DFT results

| compound | space group | method | remark | result |
|---|---|---|---|---|
| Nb3P | I-42m, No. 121 | PBEsol | - | volume of the conventional unit cell (Z = 8) 514.9 Å³ |
| Hf3C2 | R-3m, No. 166 | PBEsol | - | volume of the conventional unit cell (hexagonal axes) 218.5 Å³; number of formula units Z 3 |
| IrCo2GeSi2 | Amm2 | HSE06 | doubtful: it relaxed to a cell whose proportions differ from the given one's by over 8% | volume of the conventional unit cell (12 atoms) 146.3 Å³ |
| DyTmO2(OH)2 | Pm | r2SCAN | - | volume of the conventional unit cell (8 atoms) 85.36 Å³ |